DFT results

r2SCAN gives Au3InO6 [C2/m, no. 12] a lattice thermal conductivity κa at 300 K from r2SCAN BTE calculations of 1.16 W/m-K, a lattice thermal cond. κ_latt ∥ b (T = 300 K, r2SCAN, Boltzmann eq.) of 3.23 W/m-K, a lattice contribution to the c-axis thermal conductivity at 300 K from Boltzmann transport theory at the r2SCAN level of 3.31 W/m-K, a MFP below which phonons contribute 50% of κ_lat at 300 K (r²SCAN, BTE) of 8.4 nm, an average LTC at 300 K excluding isotope scattering, from r2SCAN Boltzmann transport calculations of 2.57 W/m-K and a r2SCAN BTE 4ph share of heat-carrying phonon scattering at T = 300 K of 21.7 %.

r2SCAN gives BaCuScS3 [Cmcm, no. 63] a lattice thermal conductivity κa at 300 K from r2SCAN BTE calculations of 4.32 W/m-K, a lattice thermal cond. κ_latt ∥ b (T = 300 K, r2SCAN, Boltzmann eq.) of 2.38 W/m-K, a lattice contribution to the c-axis thermal conductivity at 300 K from Boltzmann transport theory at the r2SCAN level of 2.77 W/m-K, a MFP below which phonons contribute 50% of κ_lat at 300 K (r²SCAN, BTE) of 17.2 nm, an average LTC at 300 K excluding isotope scattering, from r2SCAN Boltzmann transport calculations of 3.18 W/m-K and a r2SCAN BTE 4ph share of heat-carrying phonon scattering at T = 300 K of 8.5 %.

r2SCAN predicts that BeCdGe2As4 [I-4, no. 82] has a lattice thermal conductivity κa at 300 K from r2SCAN BTE calculations of 15.33 W/m-K, a lattice thermal cond. κ_latt ∥ b (T = 300 K, r2SCAN, Boltzmann eq.) of 15.33 W/m-K, a lattice contribution to the c-axis thermal conductivity at 300 K from Boltzmann transport theory at the r2SCAN level of 12.16 W/m-K, a MFP below which phonons contribute 50% of κ_lat at 300 K (r²SCAN, BTE) of 289.5 nm, an average LTC at 300 K excluding isotope scattering, from r2SCAN Boltzmann transport calculations of 14.83 W/m-K and a r2SCAN BTE 4ph share of heat-carrying phonon scattering at T = 300 K of 9.4 %.

r2SCAN predicts that Tl2Ba2Mg11Sb2F34 [P-1, no. 2] has a lattice thermal conductivity κa at 300 K from r2SCAN BTE calculations of 0.91 W/m-K, a lattice thermal cond. κ_latt ∥ b (T = 300 K, r2SCAN, Boltzmann eq.) of 1.01 W/m-K, a lattice contribution to the c-axis thermal conductivity at 300 K from Boltzmann transport theory at the r2SCAN level of 1.08 W/m-K, a MFP below which phonons contribute 50% of κ_lat at 300 K (r²SCAN, BTE) of 1.1 nm, an average LTC at 300 K excluding isotope scattering, from r2SCAN Boltzmann transport calculations of 0.98 W/m-K and a r2SCAN BTE 4ph share of heat-carrying phonon scattering at T = 300 K of 13.0 %.

r2SCAN gives CuGa5Se8 [P-42m, no. 111] a lattice thermal conductivity κa at 300 K from r2SCAN BTE calculations of 7.32 W/m-K, a lattice thermal cond. κ_latt ∥ b (T = 300 K, r2SCAN, Boltzmann eq.) of 7.32 W/m-K, a lattice contribution to the c-axis thermal conductivity at 300 K from Boltzmann transport theory at the r2SCAN level of 4.75 W/m-K, a MFP below which phonons contribute 50% of κ_lat at 300 K (r²SCAN, BTE) of 97.2 nm, an average LTC at 300 K excluding isotope scattering, from r2SCAN Boltzmann transport calculations of 6.60 W/m-K and a r2SCAN BTE 4ph share of heat-carrying phonon scattering at T = 300 K of 10.0 %.

r2SCAN gives Mg2ZnTe3 [Cc, no. 9] a lattice thermal conductivity κa at 300 K from r2SCAN BTE calculations of 11.07 W/m-K, a lattice thermal cond. κ_latt ∥ b (T = 300 K, r2SCAN, Boltzmann eq.) of 10.14 W/m-K, a lattice contribution to the c-axis thermal conductivity at 300 K from Boltzmann transport theory at the r2SCAN level of 11.11 W/m-K, a MFP below which phonons contribute 50% of κ_lat at 300 K (r²SCAN, BTE) of 256.7 nm, an average LTC at 300 K excluding isotope scattering, from r2SCAN Boltzmann transport calculations of 11.01 W/m-K and a r2SCAN BTE 4ph share of heat-carrying phonon scattering at T = 300 K of 16.9 %.

r2SCAN gives Y6IrO12 [R-3, no. 148] (remark: without scattering by spins) a lattice thermal conductivity κa at 300 K from r2SCAN BTE calculations of 5.06 W/m-K, a lattice thermal cond. κ_latt ∥ b (T = 300 K, r2SCAN, Boltzmann eq.) of 5.06 W/m-K, a lattice contribution to the c-axis thermal conductivity at 300 K from Boltzmann transport theory at the r2SCAN level of 6.36 W/m-K, an average LTC at 300 K excluding isotope scattering, from r2SCAN Boltzmann transport calculations of 5.49 W/m-K and a lattice thermal conductivity along the most conductive direction at 300 K (BTE, r2SCAN) of 6.36 W/m-K.

r2SCAN gives Ba8In8O19 [Cm] a lattice thermal conductivity κa at 300 K from r2SCAN BTE calculations of 1.96 W/m-K, a lattice thermal cond. κ_latt ∥ b (T = 300 K, r2SCAN, Boltzmann eq.) of 1.69 W/m-K, a lattice contribution to the c-axis thermal conductivity at 300 K from Boltzmann transport theory at the r2SCAN level of 2.05 W/m-K, a MFP below which phonons contribute 50% of κ_lat at 300 K (r²SCAN, BTE) of 37.5 nm, an average LTC at 300 K excluding isotope scattering, from r2SCAN Boltzmann transport calculations of 1.90 W/m-K and a r2SCAN BTE 4ph share of heat-carrying phonon scattering at T = 300 K of 9.2 %.

r2SCAN predicts that MgBe2S3 [Cc, no. 9] has a lattice thermal conductivity κa at 300 K from r2SCAN BTE calculations of 22.31 W/m-K, a lattice thermal cond. κ_latt ∥ b (T = 300 K, r2SCAN, Boltzmann eq.) of 22.01 W/m-K, a lattice contribution to the c-axis thermal conductivity at 300 K from Boltzmann transport theory at the r2SCAN level of 22.19 W/m-K, a MFP below which phonons contribute 50% of κ_lat at 300 K (r²SCAN, BTE) of 119.6 nm, an average LTC at 300 K excluding isotope scattering, from r2SCAN Boltzmann transport calculations of 22.65 W/m-K and a r2SCAN BTE 4ph share of heat-carrying phonon scattering at T = 300 K of 4.5 %.